dreyerite (bismuth vanadate), Cl substitutional on O, optimal growth conditions for forming the defect | r2SCAN with HSE06 band edges (remark: further charges may be stable) | E_form at the VBM (q = +1): -0.44 eV | E_form at the VBM (q = 0): 2.21 eV